Simulation summary

At the r2SCAN+rVV10 level, LaCoSn$_{6}$ in P4/mmm (at 1.5 GPa) shows an electronic density of states near the Fermi level (within about 0.2 eV) of 0.791 states/eV per atom. According to HSE06, the (10-14) surface plane of TlBiTe$_{2}$ in R-3m (terminated by Te over TlBi, from the bulk band edges) has a VBM depth below vacuum of 4.7 eV.